1. B1 InP: r2SCAN volume of the unit cell (8 atoms) 165.7 Å³
2. Sr5Mg (P-62m): PET-OMat-S (machine-learned potential) unit cell volume 290.2 Å³, number of atoms in the cell 6, volume per atom 48.37 Å³
3. rock-salt GeTe: r2SCAN cell volume (Z = 4) 210.7 Å³
4. ZrVSe2Te2 (P3m1): vdW-DF2 unit-cell volume (Z = 1) 176.5 Å³
5. ZnAg2SiTe4 (I-42m): r2SCAN unit cell volume 479.4 Å³, number of atoms in the cell 16
6. Fe2O3·2H2O (C2): r2SCAN+U+rVV10 volume of the conventional unit cell (22 atoms) 231.9 Å³
7. SrCe2Cu4Ge4 (Immm): r2SCAN+rVV10 conventional cell volume (Z = 2) 432.1 Å³
8. CaLa2TiO6 (R-3): MACE-MPA-0 (machine-learned potential) cell volume V (hexagonal axes) 416.7 Å³, number of formula units Z 3
9. Ag2InGaTe4 (I-4): r2SCAN unit-cell volume (16 atoms) 517.4 Å³, volume per atom 32.34 Å³
10. Ag2Mg2SiO5 (P2_1/m): r2SCAN unit cell volume (20 atoms) 262.0 Å³
11. MgZn3SSeTe2 (Pm): PET-OMat-S (machine-learned potential) unit cell volume 211.9 Å³, number of formula units Z 1, volume per atom 26.49 Å³
12. Pb2CdS2Se (C2/m): PBEsol unit cell volume 591.4 Å³, number of formula units Z 4
13. ScPt (Cmcm): r2SCAN volume of the unit cell (8 atoms) 148.6 Å³
14. Ba2RuTiO6 (P4/mmm): PBEsol unit-cell volume 124.6 Å³, number of atoms in the cell 10
15. TiAl3 (P-1): HSE06 unit cell volume (Z = 1) 62.66 Å³, volume per atom 15.66 Å³
16. MgZnGeSiO6 (R3): PBE+D3(BJ) unit cell volume (hexagonal axes) 287.5 Å³, number of formula units Z 3, volume per atom 9.583 Å³